DFT results

crystal & space group & case & functional & remark & result \\
\hline
a-Zr0.76Ta0.24O2.12 & - & - & r²SCAN with HSE06's shift & a learned potential made the glass & computed band gap energy by the Tauc method 4.950 eV; real part of the refractive index at 633 nm 2.179 \\
Ba3RuN3 & P6_3/m, hexagonal & neutral missing Ru atom, 28-atom supercell & DFT (r2SCAN) & - & mean outward relaxation of the nearest neighbours around the defect 0.652 Å; greatest distance moved by any host atom 0.660 Å \\